First-principles data

Cu<sub>2</sub>InAlO<sub>4</sub> (P-3m1); full matrix elements in PBEsol, on HSE06's bands; hole mobility calculated with full matrix elements 13 cm²/(V s)